Computed values

compound	symmetry	functional	volume [Å³ per atom]
ordered Al<sub>0.5</sub>Ga<sub>0.5</sub>Sb	P-4m2, tetragonal	r2SCAN	29.2
CaSrLi<sub>4</sub>Si<sub>2</sub>	R-3m, rhombohedral	r2SCAN+rVV10	18.6